First-principles data

crystal & space group & functional & valence-band spin splitting [meV] & valence-band spin-splitting strength α_v [eV Å] & SOC-induced conduction-band spin splitting [meV] & conduction band spin splitting parameter α_c [eV Å] \\
\hline
Cd5O4(OH)2 & P-3m1, #164 & r2SCAN + SOC & 0.00 & 0.00 & 0.00 & 0.00 \\
C22H30MgN4O12 & P-1, #2 & r2SCAN + SOC & 0.00 & 0.00 & 0.00 & 0.00 \\